Computed values

TaRe₂MoP₄ [P3m1] was studied in SCAN, where its conventional cell volume equals 115.1 Å³, its number of formula units Z equals 1 and its volume per atom equals 14.39 Å³.